DFT results

| Crystal | Space group | System | Method | Result |
|---|---|---|---|---|
| SrMg2As2 | P-3m1 | holes | HSE06 + spin-orbit coupling | maximum power factor divided by relaxation time at 600 K with a Seebeck coefficient magnitude of at least 100 μV/K 20 ×10¹⁰ W/(m K² s) |
| Mg2SeS | R-3m | electrons | HSE06 + spin-orbit coupling | maximum power factor per unit relaxation time (PF/τ) at room temperature 7.2 ×10¹⁰ W/(m K² s); maximum power factor per unit relaxation time (PF/τ) at 600 K 20 ×10¹⁰ W/(m K² s); maximum power factor per unit relaxation time (PF/τ) at 900 K 36 ×10¹⁰ W/(m K² s) |
| CaSr2BN3 | P4/mmm, no. 123 | holes | r2SCAN + spin-orbit coupling | maximum power factor per unit relaxation time (PF/τ) at room temperature 14 ×10¹⁰ W/(m K² s); maximum power factor per unit relaxation time (PF/τ) at 600 K 27 ×10¹⁰ W/(m K² s); maximum power factor per unit relaxation time (PF/τ) at 900 K 39 ×10¹⁰ W/(m K² s) |
| PbLi2O3 | C2/c, no. 15 | holes | r2SCAN + spin-orbit coupling | maximum power factor per unit relaxation time (PF/τ) at room temperature 36 ×10¹⁰ W/(m K² s) |